Simulation summary

compound	symmetry	functional	remark	birefringence n∥ − n⊥ relative to the optic axis
Cs3Br2Cl	P-3m1	PBEsol	-	0.000
ordered CuI0.25Cl0.75	P-43m	PBEsol	-	0.000
BaPbW2O8	I-4	PBEsol	-	-0.032
Cs2RbI3	P-3m1	PBEsol	-	0.001
tetragonal hafnium dioxide	-	PBE	doubtful	-0.121